Calculated properties

formula	space group	theory	average volume per atom [Å^3/atom]
ZrTa3C4	Cmmm	LAK	12